{"formula": "pyrite-type magnesium ditelluride", "sg": "Pa3̄, no. 205", "case": "I dopant on a Te site (I_Te)", "xc": "r2SCAN+rVV10 with HSE06 band edges", "(0/+1) donor level above the valence band [eV]": 0.48, "(0/+1) donor level below the conduction band [eV]": 1.34, "(-1/0) acceptor level above the valence band [eV]": 1.16, "(-1/0) acceptor level below the conduction band [eV]": 0.66}
{"formula": "orthorhombic Ti₂Ca₃O₇", "sg": "Cmc2₁, no. 36", "xc": "perturbation theory (r2SCAN)", "ε_inf specified in the AMSET settings": 4.9}
{"formula": "tetragonal Ru₂ThGe₂", "sg": "I4/mmm, no. 139", "xc": "r2SCAN", "Th 6d PDOS at EF (states/eV/Th atom)": 0.55, "Th 5f PDOS at EF (states/eV/Th atom)": 0.23, "Ru 4d PDOS at EF (states/eV/Ru atom)": 0.44, "Ge 4s PDOS at EF (states/eV/Ge atom)": 0.027, "Ge 4p PDOS at EF (states/eV/Ge atom)": 0.17}
{"formula": "cubic TaURb₂O₆", "sg": "Fm3̄m, no. 225", "xc": "r2SCAN+U", "CBM effective mass [m_0]": 2.30}
{"formula": "AuSnTe", "sg": "P213", "xc": "r2SCAN+rVV10", "5d orbital population per Au atom (occupied states)": 9.6, "band center ε_5d − EF of occupied Au states [eV]": -5.13, "5s orbital population per Sn atom (occupied states)": 1.7, "band center ε_5s − EF of occupied Sn states [eV]": -6.99, "5p orbital population per Sn atom (occupied states)": 2.3, "band center ε_5p − EF of occupied Sn states [eV]": -3.56}
{"formula": "cubic zinc fluorozirconate", "case": "electron carriers", "xc": "r2SCAN + spin-orbit coupling", "remark": "The electrons are so heavy that they may hop rather than move in bands, which the calculation assumes", "thermoelectric power (TEP) at 300 K with doping of 1e+18 per cubic centimetre [uV/K]": -867, "thermoelectric power (TEP) at 300 K with doping of 1e+19 per cubic centimetre [uV/K]": -669, "thermoelectric power (TEP) at 300 K with doping of 1e+20 per cubic centimetre [uV/K]": -470, "thermoelectric power (TEP) at 300 K with doping of 1e+21 per cubic centimetre [uV/K]": -271}
{"formula": "monoclinic niobium(IV) oxide", "sg": "C2/m, no. 12", "xc": "r2SCAN", "one-dimensional rms displacement of Nb atoms at 0 K [Å]": 0.032, "one-dimensional rms displacement of O atoms at 0 K [Å]": 0.057}
{"formula": "trigonal Ir₂Pt", "sg": "P3̄m1, no. 164", "xc": "optB88-vdW", "average volume per atom [A^3/atom]": 15}
{"formula": "V₄As₃ on c-BN(110)", "xc": "r2SCAN", "energy per unit interface area [J/m^2]": 3.67}
{"formula": "tetragonal Zn₈Ni₄La", "sg": "I4/mmm, no. 139", "xc": "r2SCAN", "phonon-limited resistivity at 300 K along the most conductive direction (r2SCAN) [μΩ-cm]": 21.55}
{"formula": "rhombohedral GaInAsP", "sg": "R3m, no. 160", "xc": "r2SCAN+rVV10", "average on-site IFC (In) [N/m]": 166, "average on-site IFC (Ga) [N/m]": 134, "average on-site IFC (As) [N/m]": 187, "average on-site IFC (P) [N/m]": 154}
{"formula": "tetragonal Sn₄Ga₃AuBa₂", "sg": "P4̄m2, no. 115", "case": "119Sn Mössbauer effect", "xc": "r2SCAN", "average isomer shift relative to CaSnO₃ or SnO₂ [mm/s]": 2.18}
{"formula": "triclinic Fe₂₃O₂₅", "sg": "P1̄, no. 2", "xc": "r2SCAN+U", "distance between the nearest iron and oxygen atoms [Å]": 2.01}
{"formula": "rhombohedral Sn₂Ni₄MgY", "sg": "R3̄m, no. 166", "xc": "r2SCAN", "bandwidth of hyperbolic dispersion [eV]": 0.00, "average imaginary part of the interband relative permittivity (800–2500 nm)": 23}
{"formula": "WMoS4", "sg": "P-3m1", "case": "S vacancy, site 2d at 1/3 2/3 0.44, in the growth that favours it most", "xc": "r2SCAN+rVV10 with HSE06 band edges", "ΔHf (EF = E_VBM + Eg/2) [eV]": 1.77}
{"formula": "CuZn2GaS4", "sg": "I-42m", "case": "temperature: 300", "xc": "HSE06", "lattice thermal conductivity along the most conductive direction at 300 K from the Boltzmann transport equation with HSE06 [W/mK]": 15.42, "average isotopically pure lattice thermal conductivity at 300 K (BTE, HSE06) [W/mK]": 14.92, "4ph share of the total scattering rate of heat-carrying phonons at 300 K (HSE06 phonon BTE) [%]": 14.8, "Λ at κ_cum/κL = 0.5 (HSE06 phonon BTE, 300 K) [nm]": 291.3, "phonon thermal conductivity along a at 300 K from the BTE with HSE06 force constants [W/mK]": 14.38, "lattice thermal conductivity along the b axis at 300 K from the Boltzmann transport equation with HSE06 [W/mK]": 14.38}